First-principles data

1. Rh3Y2La (P-3m1): r²SCAN shortest Y–Rh bond length 2.92 Å, shortest La–Rh bond length 3.01 Å
2. LiHoAuAl (F-43m): r²SCAN shortest Ho–Au bond length 2.87 Å, shortest Li–Al bond length 2.87 Å
3. LaTlNa2I6 (R3): r²SCAN+rVV10 shortest Na–I bond length 3.15 Å, shortest La–I bond length 3.17 Å, shortest Tl–I bond length 3.39 Å
4. Sn2AlPt7 (I4/mmm): r²SCAN shortest Pt–Sn bond length 2.71 Å, shortest Pt–Al bond length 2.74 Å, shortest Pt–Pt distance 2.74 Å
5. TiAl2Sr3O8 (P-3m1): r²SCAN shortest Al–O bond length 1.69 Å, shortest Ti–O bond length 1.96 Å, shortest Sr–O bond length 2.27 Å
6. Ga2In9Sr3 (Immm): r²SCAN shortest In–Ga bond length 2.86 Å, shortest In–In distance 2.90 Å, shortest Sr–Ga bond length 3.34 Å, shortest Sr–In bond length 3.53 Å
7. Zn3Ca2Ge (Pmc2_1): r²SCAN shortest Zn–Zn distance 2.56 Å, shortest Zn–Ge bond length 2.59 Å, shortest Ca–Ge bond length 3.05 Å, shortest Ca–Zn bond length 3.06 Å
8. IrSrSi2 (Cmcm): r²SCAN shortest Ir–Si bond length 2.39 Å, shortest Sr–Si bond length 3.19 Å
9. ErCu2Ge2 (I4/mmm): r²SCAN shortest Cu–Ge bond length 2.41 Å, shortest Er–Ge bond length 3.07 Å
10. Mn3VP4 (Pm): r²SCAN shortest Mn–P bond length 2.32 Å, shortest V–P bond length 2.36 Å
11. La6Mg4Pd13 (Im-3m): r²SCAN shortest Mg–Pd bond length 2.73 Å, shortest La–Pd bond length 3.00 Å
12. BiIn3Te (P2_1/m): r²SCAN+rVV10 shortest In–Te bond length 2.95 Å, shortest In–Bi bond length 2.98 Å
13. TiInCs2I6 (C2/m): r²SCAN+U+rVV10 shortest Ti–I bond length 2.82 Å, shortest In–I bond length 3.24 Å, shortest Cs–I bond length 3.91 Å
14. Ga2Au8Cu3 (P2/m): r²SCAN shortest Au–Ga bond length 2.59 Å, shortest Cu–Au bond length 2.65 Å
15. PtNiBa2 (R3m): r²SCAN+rVV10 shortest Ni–Pt bond length 2.51 Å, shortest Ba–Ni bond length 3.24 Å, shortest Ba–Pt bond length 3.24 Å
16. Co6ScGe4Si2 (P6/mmm): r²SCAN shortest Co–Si bond length 2.33 Å, shortest Ge–Ge distance 2.39 Å, shortest Co–Ge bond length 2.42 Å, shortest Sc–Ge bond length 2.60 Å